First-principles data

We ran r²SCAN on Ta3Mo13 (Amm2) and found that its bare conduction-electron plasma energy Ep is 7.17 eV, its lowest of the three principal unscreened plasma energies is 7.05 eV, its lowest plasmon excitation energy is 11.04 eV, its −ε1/ε2 at 633 nm is 0.03, its percentage of solar radiation absorbed by an opaque slab is 34 % and its visible light transmittance of a 10 nm film is 15 %.
When ScZrAgIn (F-43m) is calculated with r²SCAN, the bare conduction-electron plasma energy Ep is 2.55 eV, the lowest plasmon excitation energy is 12.73 eV, the percentage of solar radiation absorbed by an opaque slab is 47 %, the visible light transmittance of a 10 nm film is 31 % and the mean imaginary part of the interband dielectric function from 800 to 2500 nm is 37.
When Ta3W2Mo3 (Pmmm) is calculated with r²SCAN, the bare conduction-electron plasma energy Ep is 7.33 eV, the lowest of the three principal unscreened plasma energies is 7.14 eV, the lowest plasmon excitation energy is 10.61 eV, the −ε1/ε2 at 633 nm is 0.17, the percentage of solar radiation absorbed by an opaque slab is 35 % and the visible light transmittance of a 10 nm film is 21 %.
When URu2Si2 (I4/mmm) is calculated with r²SCAN, the bare conduction-electron plasma energy Ep is 3.59 eV, the lowest of the three principal unscreened plasma energies is 3.15 eV, the lowest plasmon excitation energy is 17.22 eV, the percentage of solar radiation absorbed by an opaque slab is 48 %, the visible light transmittance of a 10 nm film is 22 % and the spectral width of the indefinite-permittivity range is 0.00 eV.